InZn3Ca [Cmme, orthorhombic] / r2SCAN / enthalpy of formation: -0.29 eV per atom
GdCoPbSi2 [Aem2], at 2.5 GPa / r2SCAN / electronic density of states near the Fermi level (within about 0.2 eV): 0.381 states/eV per atom / spin polarisation near the Fermi level: -0.18 % / maximum local spin moment: 6.792 μ_B
CoIrZr2 [R-3m, rhombohedral], lattice fixed to that of Ti2IrCo / PBEsol / c33: 489.3 GPa / c44: 35.51 GPa / maximum local spin moment: 0.637 μ_B / VRH Poisson's ratio: 0.450 / polycrystalline longitudinal sound velocity: 5.628 km/s / speed of sound (shear waves, polycrystal): 1.704 km/s
ZnFrSbTe3 [Cmcm, orthorhombic] / r²SCAN+rVV10 / Fr-site Vzz: 13.6 ×10²¹ V/m² / francium electric field gradient (EFG) asymmetry parameter: 0.21 / Zn-site Vzz: -2.40 ×10²¹ V/m² / zinc electric field gradient (EFG) asymmetry parameter: 0.26 / magnitude of CQ(Zn): 7.08 MHz / highest-frequency Zn NQR line: 2.10 MHz